Simulation summary

When hafnium ruthenium germanide (HfRuGe) [Pnma] (nonmagnetic calculation) is calculated with r²SCAN, the bulk elastic modulus is 191 GPa.
When manganese aluminum silicide (Mn<sub>8</sub>Al<sub>9</sub>Si<sub>7</sub>) [P4mm] (double counting: fixed, kelvin: 300) is calculated with PBEsol+DMFT at 300 K with a fixed double counting, paramagnetic, the energy gap from paramagnetic DMFT is 0.0 eV, the DMFT mass renormalization is 1.4, the Sommerfeld parameter γ per f.u. in dynamical mean-field theory (DMFT) is 45.8 mJ/(mol K²), the largest PM-state long-lived site magnetic moment along one axis calculated with DMFT is 0.2 μB and the maximum DMFT instantaneous local moment √⟨m_z²⟩ is 1.79 μB.
When La<sub>4</sub>O<sub>4</sub>BrCl<sub>3</sub> [P4mm] is calculated with HSE, the computed E<sub>gap</sub> is 5.55 eV.
When Ca2NiFeO6 [P21/c] is calculated with r²SCAN, the calculated density is 4.72 g/cm^3, the E<sub>coh</sub> per atom is 5.13 eV atom⁻¹ and the total density of states (TDOS) at E<sub>F</sub> is 0.16 per eV per atom.
When a two-dimensional (2D) nanosheet of CdI2-type MnI<sub>2</sub> (layer count 1) is calculated with LDA (remark: not the ground state), the energy of cleavage is 0.14 J/m2.
We ran SevenNet-l3i5 (machine-learned potential) on a two-dimensional (2D) nanosheet of lanthanum telluride (LaTe<sub>3</sub>) [Cmcm] (layer count 1) (remark: doubtful: it includes the strain energy of another functional's geometry) and found that its heat of formation is -1.09 eV atom⁻¹.
When In<sub>2</sub>AgNiMgLa [Cmcm] is calculated with r²SCAN, the V/N is 22.2 Å^3/atom.
We ran HSE on indium iridium sulfide (InIr<sub>3</sub>S<sub>6</sub>) [Pc] and found that its computed E<sub>gap</sub> is 1.80 eV.